First-principles data

Calculations on body-centered cubic niobium metal (Nb) with DFT (r2SCAN) yield a direction-averaged CLTE at 300 K of 7.671 10⁻⁶/K, a thermodynamic Grüneisen parameter γth at 300 K of 1.747, a Cp(300 K) of 25.17 J/(mol K) and a standard entropy at 298.15 K of 36.42 J/(mol K). When it is measured, the linear thermal expansion coefficient is 7.4 10⁻⁶/K (293 to 473 K), the Grüneisen parameter is 1.7, the heat capacity is 24.8 J/(mol K) (293 K) and the standard entropy is 36.5 J/(mol K) (298 K).
With PET-OMAD-S (machine-learned potential), we obtain for Sn3C5 (P-43m) a direction-averaged CLTE at 300 K of 5.391 10⁻⁶/K, a thermodynamic Grüneisen parameter γth at 300 K of 1.265, a Cp(300 K) of 138.64 J/(mol K) and a standard entropy at 298.15 K of 133.68 J/(mol K).
Calculations on zinc-blende CdTe (F-43m) with DFT-PBEsol yield a direction-averaged CLTE at 300 K of 5.081 10⁻⁶/K, a thermodynamic Grüneisen parameter γth at 300 K of 0.541, a Cp(300 K) of 48.80 J/(mol K) and a standard entropy at 298.15 K of 94.82 J/(mol K). Experimentally, it has a linear thermal expansion coefficient of 5 10⁻⁶/K (298 K, approximate value), a Grüneisen parameter of -0.85 (zincblende, low-temperature limit, from thermal expansion), a heat capacity of 49.8 J/(mol K) (zincblende, 300 K) and a standard entropy of 100 J/(mol K) (single crystal, 298 K).
With DFT-PBEsol, we obtain for AlB2 (P6/mmm) a direction-averaged CLTE at 300 K of 9.203 10⁻⁶/K, a thermodynamic Grüneisen parameter γth at 300 K of 1.626, a Cp(300 K) of 48.66 J/(mol K) and a standard entropy at 298.15 K of 35.73 J/(mol K). In experiments on AlB2 (P6/mmm), the heat capacity is 43.64 J/(mol K) (AlB2 type) and the standard entropy is 34.73 J/(mol K) (298.15 K).
Calculations on Ni3PdO4 (Fmmm) with DFT (r2SCAN) yield a direction-averaged CLTE at 300 K of 5.151 10⁻⁶/K, a thermodynamic Grüneisen parameter γth at 300 K of 1.033, a Cp(300 K) of 148.32 J/(mol K) and a standard entropy at 298.15 K of 136.32 J/(mol K).
With DFT-PBEsol, we obtain for TeSe5 (C2) a direction-averaged CLTE at 300 K of 21.80 10⁻⁶/K, a thermodynamic Grüneisen parameter γth at 300 K of 1.048, a Cp(300 K) of 147.96 J/(mol K) and a standard entropy at 298.15 K of 253.98 J/(mol K).
With DFT-PBEsol, we obtain for NiPt2Te6 (R-3) a direction-averaged CLTE at 300 K of 10.84 10⁻⁶/K, a thermodynamic Grüneisen parameter γth at 300 K of 1.127, a Cp(300 K) of 222.30 J/(mol K) and a standard entropy at 298.15 K of 362.07 J/(mol K).
Calculations on RuPt3 (Pm-3m) with PET-OMAD-S (machine-learned potential) yield a direction-averaged CLTE at 300 K of 8.243 10⁻⁶/K, a thermodynamic Grüneisen parameter γth at 300 K of 2.525, a Cp(300 K) of 97.72 J/(mol K) and a standard entropy at 298.15 K of 146.20 J/(mol K).
Calculations on MnNb (Pm-3m) with PET-OMAD-S (machine-learned potential) yield a direction-averaged CLTE at 300 K of 8.051 10⁻⁶/K, a thermodynamic Grüneisen parameter γth at 300 K of 1.889, a Cp(300 K) of 46.68 J/(mol K) and a standard entropy at 298.15 K of 55.98 J/(mol K).
With PET-OMAD-S (machine-learned potential), we obtain for Mg2Cu2SnSb (P-4m2) a direction-averaged CLTE at 300 K of 17.61 10⁻⁶/K, a thermodynamic Grüneisen parameter γth at 300 K of 1.808, a Cp(300 K) of 145.86 J/(mol K) and a standard entropy at 298.15 K of 205.08 J/(mol K).
With PET-OMAD-S (machine-learned potential), we obtain for B2 iron monosilicide (FeSi) (pressure: 6 GPa) a direction-averaged CLTE at 300 K of 8.872 10⁻⁶/K, a thermodynamic Grüneisen parameter γth at 300 K of 2.071, a Cp(300 K) of 42.22 J/(mol K) and a standard entropy at 298.15 K of 37.48 J/(mol K). In the lab, FeSi (P213) at ambient pressure shows a linear thermal expansion coefficient of 13 10⁻⁶/K (298 K), a heat capacity of 49.2 J/(mol K) (298 K) and a standard entropy of 44.7 J/(mol K) (298.15 K).
Calculations on half-Heusler TiPtGe (F-43m) with DFT-PBEsol yield a direction-averaged CLTE at 300 K of 6.978 10⁻⁶/K, a thermodynamic Grüneisen parameter γth at 300 K of 1.588, a Cp(300 K) of 69.96 J/(mol K) and a standard entropy at 298.15 K of 91.05 J/(mol K).